First-principles data

r2SCAN gives tetragonal InPd$_{8}$ (No. 139) a unit cell volume of 276.3 Å³ and a number of formula units Z of 2.